Calculated properties

r2SCAN+U predicts that Ba2CoF6 [C2/m] has an energy above the convex hull of 62 meV/atom and a ρ_calc of 5.30 g/cm^3.